P63/mmc Re(0001) on P-6m2 InSe(0001) by r²SCAN+rVV10 with HSE06 band edges (remark: this method failed a lab check: a barrier's change between two metals on one substrate) -> electron barrier -0.0675 eV, hole barrier 1.17 eV
PtF3 (P321) by r2SCAN -> lattice constant a 5.531 Å, lattice constant c 7.279 Å, density 6.511 g/cm³, mean distance to the nearest neighbour 2.024 Å